DFT results

Q: What does r2SCAN give for SrPd2Ga3 (P6/mmm)?
A: The field gradient Vzz (Sr) is 6.51 ×10²¹ V/m², the field gradient's asymmetry (Sr) is 0.00, the quadrupole coupling size (Sr) is 48.0 MHz, the highest NQR line (Sr) is 8.00 MHz, the field gradient Vzz (Pd) is -1.22 ×10²¹ V/m² and the field gradient's asymmetry (Pd) is 0.00.

Task: estimate the r2SCAN result for AgAu5Bi (P4/mmm).
Answer: states at the Fermi level 0.39 per eV per atom

Task: estimate the r2SCAN result for NbV2Ga (P4/mmm).
Answer: plasma frequency 2.69 eV, rms Fermi velocity 4.01 ×10⁵ m/s, resistivity times mean free path 28.2 ×10⁻¹⁶ Ω m², lowest plasma frequency 2.39 eV, highest plasma frequency 3.21 eV and resistivity times mean free path along best axis 20.0 ×10⁻¹⁶ Ω m²

Q: What does r2SCAN give for B2Ba2HgS6 (C2/m)?
A: The energy above hull is 55 meV/atom, the cohesive energy is 4.34 eV/atom, the density is 4.34 g/cm³ and the formation energy with spin-orbit coupling is -1.190 eV/atom.

Q: What does HSE06 give for Mg9W12(OH)2S24Br16 (P3)?
A: The computed band gap is 1.35 eV.

Task: estimate the r2SCAN result for Cr2S8TlV3 (Cm).
Answer: formation energy -1.10 eV/atom

Task: estimate the r2SCAN result for AsLiO4Rb2 (Cmc21).
Answer: binding energy of a hydrogen-like donor 208.19 meV, orbital radius of a hydrogen-like donor 5.5 Å and static permittivity that screens a point charge 7.2

Task: estimate the PBEsol result for hexagonal C40 titanium disilicide.
Answer: density of states within about 0.2 eV of the Fermi level 0.397 states/eV per atom